First-principles data

At the r²SCAN level, ZrPd$_{3}$ on top of 6H-SiC(000-1) shows an interface energy of 1.44 J/m².
According to DD-RSH-CAM, TaHf$_{2}$YO$_{8}$ in I-4m2, No. 119 (with the lattice vectors of YGe$_{2}$TaO$_{8}$) has a theoretical smallest direct gap of 6.279 eV.
At the r²SCAN level, NpIn$_{2}$Br$_{3}$F$_{3}$ in Imm2, No. 44 shows a theoretical band gap of 0.00 eV.
At the HSE level, AgBiO$_{5}$Se in C2/c, No. 15 shows a theoretical least direct gap of 1.86 eV, a theoretical band gap with spin-orbit coupling of 1.43 eV and a theoretical least direct gap with spin-orbit coupling of 1.55 eV.
At the HSE06+SOC level, electrons in Sr3Lu4O9 in R32 shows a Seebeck coefficient at 900 K (doping 1e+18 per cm³) of -536 μV/K, a Seebeck coefficient at 900 K (doping 1e+19 per cm³) of -339 μV/K, a Seebeck coefficient at 900 K (doping 1e+20 per cm³) of -156 μV/K and a Seebeck coefficient at 900 K (doping 1e+21 per cm³) of -18 μV/K.
According to r2SCAN+rVV10, Sr8As5Br in I-4 has a shear modulus of 25 GPa and a Young's modulus of 61 GPa.
According to rVV10, a free-standing 2D crystal of silicon(IV) sulfide (SiS$_{2}$) (bilayer, one layer rotated by 180°, S directly above S) has a binding energy of the two layers of 0.239 J/m².
According to HSE, Pt8Zn2Si in C2/m has a theoretical band gap of 0.00 eV.